FrFeP (C2/m)
functional: r²SCAN+rVV10
energy above hull: 5 meV/atom
states at Fermi level: 0.57 per eV per atom
unenhanced Sommerfeld coefficient: 3.99 mJ/(mol K²)
density: 5.36 g/cm³
formation energy with spin-orbit coupling: -0.391 eV/atom

EuTh4As5 (C2/m)
functional: r²SCAN+rVV10
energy above hull: 3 meV/atom
cohesive energy: 5.94 eV/atom
states at Fermi level: 0.51 per eV per atom
unenhanced Sommerfeld coefficient: 11.9 mJ/(mol K²)
density: 8.91 g/cm³
formation energy with spin-orbit coupling: -1.632 eV/atom